Simulation summary

Pd4Au3Bi2 [C2/m] | r2SCAN | unscreened plasma energy of free electrons 5.31 eV | least unscreened plasma energy over polarisations 4.10 eV | plasmonic quality −ε1/ε2 at 633 nm 0.31 | sunlight absorbed by an opaque piece 37 % | daylight through a 10 nm film 27 % | width of hyperbolic range 0.00 eV
ordered PtHg<sub>0.25</sub>Zn<sub>0.75</sub> (100) surface [Pmmm, #47] | r2SCAN | work function 4.42 eV
MnInIBr4 [C2/m] | r2SCAN+U+rVV10 | magnetic moment 0.00 μB/atom
Cs<sub>3</sub>Mn<sub>2</sub>SnBr<sub>9</sub> [P-3m1, #164] | r2SCAN+U+rVV10 | sizes of spin moments (with spin-orbit coupling, Mn) 4.52 μB
BaGaSi<sub>5</sub> [Pnma, #62] | r2SCAN | volume 20.6 Å³/atom
β-Si<sub>3</sub>N<sub>4</sub> [P6<sub>3</sub>/m, #176], point defect V<sub>Si</sub><sup>0</sup>, Si-rich growth conditions | r2SCAN | unrelaxed formation energy 12.48 eV | change of net moment 4 μB
LiAuTe [F-43m, #216] | PET-MAD-S 1.6 (machine-learned potential) (remark: without LO-TO splitting) | highest zone-center phonon 211 cm-1
La<sub>2</sub>Ni<sub>2</sub>Ga [C2/c, #15] | r2SCAN | formation energy -0.46 eV/atom
Sr2Pd4ZnSn3 [P-4m2] | r2SCAN | colour CIELAB (L*) 83 | colour CIELAB (a*) -6 | colour CIELAB (b*) 14 | colour CIELAB (C*) 15
Y<sub>5</sub>Mo<sub>2</sub>O<sub>12</sub> [Pmn2<sub>1</sub>, #31] | r2SCAN+U and HSE06 | strongest infrared line 299 cm-1 | strongest infrared line's intensity 1870 km/mol | total infrared intensity 18079 km/mol | highest polar longitudinal frequency 796 cm-1
EuSiTeO<sub>6</sub> [P312, #149] | r2SCAN | electrons per atom (filled shells, Eu 5d) 0.7 | band centre from the Fermi level (filled shells, Eu 5d) -6.59 eV | electrons per atom (filled shells, Eu 4f) 6.8 | band centre from the Fermi level (filled shells, Eu 4f) -0.17 eV | electrons per atom (filled shells, Si 3p) 0.8 | band centre from the Fermi level (filled shells, Si 3p) -8.50 eV
C16H16N4O3 [P-1] | r2SCAN+rVV10 | electrons per atom (filled shells, C 2p) 2.7 | band centre from the valence band top (filled shells, C 2p) -5.31 eV | electrons per atom (filled shells, H 1s) 0.6 | band centre from the valence band top (filled shells, H 1s) -6.06 eV | electrons per atom (filled shells, O 2p) 4.6 | band centre from the valence band top (filled shells, O 2p) -4.65 eV